CsHgScCl6 (P312) was studied in r2SCAN+rVV10, where its calculated band gap equals 3.15 eV. Within r2SCAN, YRh6As4 (P-6m2) is found to have an electrons per atom (filled shells, Y 4d) of 2.1, a band centre from the Fermi level (filled shells, Y 4d) of -3.46 eV, an electrons per atom (filled shells, Rh 4d) of 8.3, a band centre from the Fermi level (filled shells, Rh 4d) of -3.01 eV, an electrons per atom (filled shells, As 4s) of 1.5 and a band centre from the Fermi level (filled shells, As 4s) of -12.62 eV. Within r2SCAN, Sn and Ti on each other's sites in Ti2Sn3 (Cmce) (charge: 0) is found to have an energy to exchange two nearby atoms of 1.93 eV. A lutetium-for-tantalum substitution (LuTa) in TaTe4 (C2/c) (on 1 of 6 sublattice sites) was studied in PBEsol (remark: doubtful), where its substitution energy equals -1.84 eV. Within r2SCAN, UOsGa5 (P4/mmm) is found to have a mean Bader basin volume (U) of 20.5 Å³, a mean Bader basin volume (Os) of 21.9 Å³ and a mean Bader basin volume (Ga) of 17.0 Å³. Within r2SCAN+rVV10 with HSE06 band edges, Co(0001) on top of WO3(001) (monoclinic tungsten trioxide type) is found to have an electron barrier of 0.183 eV. ZrW3O8 (Pm-3m) was studied in r2SCAN+U, where its net magnetic moment equals 0.50 μB per atom. A two-dimensional (2D) nanosheet of Al2S2Se (C2/m) (thickness of 4 layers) was studied in LDA, where its calculated band gap equals 2.05 eV. Within PBEsol, CsCdCoH6 (P312) is found to have a shear modulus (Hill average) of 12.42 GPa, a Young's modulus (Hill average) of 33.31 GPa, an elastic constant C11 of 72.28 GPa, an elastic constant C12 of 35.74 GPa and an elastic constant C13 of 14.25 GPa. Ta3Rh4Pd (Pmma) was studied in r2SCAN, where its states at the Fermi level equals 0.69 per eV per atom. K2Y2NpSe6 (C2/m) was studied in r2SCAN+rVV10, where its energy above hull equals 22 meV/atom, its cohesive energy equals 4.80 eV/atom, its density equals 4.70 g/cm³ and its formation energy with spin-orbit coupling equals -1.920 eV/atom. Cu2HgSiS4 (I-42m) was studied in r2SCAN, where its mean linear thermal expansion (100 K) equals 5.2 ppm/K, its mean linear thermal expansion (200 K) equals 8.8 ppm/K, its mean linear thermal expansion (300 K) equals 10.2 ppm/K, its mean linear thermal expansion (400 K) equals 10.7 ppm/K, its mean linear thermal expansion (500 K) equals 11.0 ppm/K and its mean linear thermal expansion (700 K) equals 11.3 ppm/K. Within PBEsol, a neutral aluminum-on-arsenic antisite (AlAs) (site 5 of 5) in GaAl5PAs5 (Pmm2) (cell size N_atoms = 24) (remark: doubtful: the moment doesn't fit the electron count, so bands are partly filled on this k-mesh) is found to have a net spin moment of the cell of 1 μB and a largest spin moment on one atom of 0.180 μB. Within r2SCAN, a nitrogen-for-oxygen substitution adjacent to a chlorine-for-oxygen substitution (NO–ClO) in sapphire (Al2O3) (remark: Cl_O–N_O(+4) may not be converged; the host may rearrange around Cl_O–N_O(+4)) is found to have a metastable transition level above valence band (+4/+3) of -0.18 eV. Within r2SCAN, BaNi2Sb2 (I4/mmm) is found to have a field gradient Vzz (Ba) of -2.87 ×10²¹ V/m², a field gradient's asymmetry (Ba) of 0.00, a quadrupole coupling size (Ba) of 16.4 MHz, a highest NQR line (Ba) of 8.19 MHz, a field gradient Vzz (Ni) of 0.42 ×10²¹ V/m² and a field gradient's asymmetry (Ni) of 0.00. Within r2SCAN with HSE06 band edges, a thallium-for-lead substitution (TlPb) in Pb3GeO5 (P21) (Wyckoff position 2a (0.01, 0, 0.02)) is found to have a transition level above valence band (0/-1) of 0.96 eV and a transition level below conduction band (0/-1) of 2.34 eV. Within PBEsol, Mg3Zn2O5 (R-3m) ((0001)-plane biaxial strain: +1.6%) (remark: without LO-TO splitting) is found to have a highest zone-center phonon frequency of 626 cm⁻¹. LaPt4Sn12 (Im-3) was studied in r2SCAN, where its states at the Fermi level per eV per atom of its element (La 5d) equals 0.53, its states at the Fermi level per eV per atom of its element (La 4f) equals 0.26, its states at the Fermi level per eV per atom of its element (Pt 5d) equals 0.13, its states at the Fermi level per eV per atom of its element (Sn 5s) equals 0.050 and its states at the Fermi level per eV per atom of its element (Sn 5p) equals 0.52. Within HSE06, Mg3Cu2In (P4/mmm) ((001)-plane biaxial strain: -1.5%) is found to have a calculated band gap of 0.00 eV. Within rVV10, urea phase IV (CH4N2O) (under 0.5 GPa) is found to have a lattice constant c of 4.697 Å, a density of 1.594 g/cm³, a mean distance to the nearest neighbour of 1.084 Å, a shortest distance from N to its first shell of neighbours of 1.020 Å and a longest distance from N to its first shell of neighbours of 1.020 Å. Within HSE06, NbO(AsO4) (Pna21) is found to have a calculated band gap of 4.39 eV. Within r2SCAN, Y6Pd2Ga (Immm) is found to have a states at the Fermi level of 0.69 per eV per atom. Within HSE06, a niobium-for-titanium substitution (NbTi) in Cu2MgTiS4 (I-42m) (remark: further charges may be stable) is found to have a transition level above valence band (+1/0) of 1.15 eV, a transition level below conduction band (+1/0) of 0.80 eV, a transition level above valence band (0/-1) of 1.92 eV and a transition level below conduction band (0/-1) of 0.03 eV. Within PBEsol, the (100) surface of Mg3Ag3Zn2 (Immm) (8.3 Å film) (remark: doubtful) is found to have a density of states within about 0.2 eV of the Fermi level of 0.273 states/eV per atom.